{"compound": "GeSi4As4", "space_group": "I-4", "method": "r²SCANh", "cell volume per atom [Å³ per atom]": 21.9}
{"compound": "LaTiNbIr2", "space_group": "I-4m2", "method": "DFT (r2SCAN)", "average atomic basin volume of lanthanum from Bader analysis [Å³]": 21.9, "average atomic basin volume of titanium from Bader analysis [Å³]": 10.8, "average atomic basin volume of niobium from Bader analysis [Å³]": 15.4, "average atomic basin volume of iridium from Bader analysis [Å³]": 27.5}
{"compound": "Ba3Ag8", "space_group": "P-6m2", "method": "DFT (r2SCAN)", "formation energy [eV/atom]": -0.22}
{"compound": "Ba₂CaAg₃Sn₄", "space_group": "P-4m2", "method": "DFT (r2SCAN)", "maximum ρλ over the transport axes [×10⁻¹⁶ Ω m²]": 56.9}
{"compound": "BaCa(HPO₄)₂", "space_group": "P2₁/c", "method": "DFT (r2SCAN)", "average Bader charge of Ba [e]": 1.71, "average Bader charge of Ca [e]": 1.68, "average Bader charge of H [e]": 0.66, "average Bader charge of P [e]": 3.86, "average Bader charge of O [e]": -1.55}
{"compound": "La₃PO₃", "space_group": "C2/m", "method": "DFT (r2SCAN)", "b-axis hole mass m_h,b [m₀]": 0.21, "m_h at 5° to [001] [m₀]": 10, "hole effective mass m_h* at 5° from the (100) normal [m₀]": 17}
{"compound": "Na4SrPd", "space_group": "Cmcm", "method": "r²SCAN, from the optical spectrum", "ħω_p (Drude) [eV]": 3.98}
{"compound": "lithium cyanide", "space_group": "R3m", "method": "hybrid DFT (HSE06)", "theoretical bandgap [eV]": 6.59}
{"compound": "a-ZrO₂–largely disordered PtZr interface, interfacial oxygen 2 nm⁻²", "method": "DFT (r2SCAN)", "remark": "a learned potential made the glass", "vacuum WF of the gate electrode with the dielectric removed [eV]": 3.664, "work per unit area to separate the interface without relaxation [J/m²]": 4.157}
{"compound": "NbNi₂Te₃", "space_group": "P2₁/m", "method": "r²SCAN+rVV10", "maximum ρλ over the transport axes [×10⁻¹⁶ Ω m²]": 155}
{"compound": "C7H5O2I", "space_group": "P21", "method": "r²SCAN+rVV10", "I-site V_zz [×10²¹ V/m²]": 105, "EFG asymmetry (I)": 0.08, "magnitude of the I quadrupole coupling constant [MHz]": 1750, "highest nuclear quadrupole resonance frequency of iodine [MHz]": 524}
{"compound": "C₁₂H₁₂I₂N₂Zn", "space_group": "C2/c", "method": "hybrid DFT (HSE06)", "theoretical bandgap [eV]": 3.32}
{"compound": "CaPdAuGa₂", "space_group": "I-4m2", "system": "at a pressure of 2.5 GPa", "method": "DFT (r2SCAN)", "density [g cm⁻³]": 8.402, "mean nearest-neighbour (NN) spacing [Å]": 2.662, "mean distance between the gold site and the 4 closest atoms [Å]": 2.528}
{"compound": "BiAt₃", "space_group": "R-3", "method": "vdW-DF2", "theoretical bandgap [eV]": 1.58}
{"compound": "AgCuHgSnTe₄", "space_group": "I-4", "system": "at a pressure of 6 GPa", "method": "optPBE-vdW", "cell volume per atom [Å³ per atom]": 29.9}
{"compound": "MnGaTeO₆", "space_group": "C2/c", "system": "at 300 kelvin", "method": "r²SCAN+U", "median mean free path (MFP) of heat-conducting phonons [nm]": 36, "κ-weighted median phonon speed [km s⁻¹]": 3.4, "median τ_ph (heat carriers) [ps]": 10}
{"compound": "PtAg₃", "space_group": "R-3m", "method": "DFT-PBEsol", "lowest optical-branch frequency at the BZ center (negative for an imaginary mode) [1/cm]": 48.62}
{"compound": "Pd₄Ag₃Au", "space_group": "I4/mmm", "method": "DFT (r2SCAN)", "reflectivity at 450 nm [%]": 50, "reflectivity at 550 nm [%]": 54, "reflectivity at 633 nm [%]": 59, "reflectivity at 650 nm [%]": 60}
{"compound": "Tl2MnGeTe4", "space_group": "I-42m", "method": "hybrid DFT (HSE06)", "theoretical lowest direct bandgap [eV]": 0.80, "theoretical band gap including spin-orbit coupling [eV]": 0.66}
{"compound": "VMo5B4", "space_group": "P4/m", "method": "DFT (r2SCAN)", "bare plasma frequency ω_pl [eV]": 4.95, "v_F,rms [×10⁵ m/s]": 4.82, "product of electrical resistivity ρ and carrier mean free path λ [×10⁻¹⁶ Ω m²]": 10.7, "minimum plasma frequency [eV]": 3.69, "ħω_p (max) [eV]": 5.47, "best-axis ρλ [×10⁻¹⁶ Ω m²]": 8.96}
{"compound": "NbVCl₆", "space_group": "P-31m", "method": "Slack's formula on r²SCAN+U+rVV10's elastic constants", "lattice thermal conductivity at room temperature from the Slack model [W/mK]": 1.1}
{"compound": "Sr₂MgAsP", "space_group": "Cmc2₁", "method": "HSE06 + spin-orbit coupling", "thermoelectric power of the undoped crystal at 900 K [μV K⁻¹]": -443}
{"compound": "RbCeNiSe3", "space_group": "Cmcm", "method": "r²SCAN+rVV10 shifted to the HSE06 gap", "theoretical energy difference ΔE (absorption onset minus band gap) [eV]": 0.00, "E_onset (direct absorption, α = 10/μm) [eV]": 1.30, "direct optical absorption coefficient α at λ = 589 nm [per μm]": 11, "theoretical maximum power conversion efficiency of a 0.5 μm thick solar cell from direct absorption [%]": 33.2}
{"compound": "BaCu2SnS4", "space_group": "P3121", "method": "DFT (r2SCAN)", "position of the strongest infrared absorption band [1/cm]": 201, "intensity of the strongest infrared line [km/mol]": 226, "infrared intensity sum [km/mol]": 1753, "highest infrared-active longitudinal optical mode frequency [1/cm]": 365}